Computed values

Pd2AgSb (Fm-3m) / mBEEF (remark: doubtful: it includes the strain energy of another functional's geometry) / energy of formation -0.4 eV/atom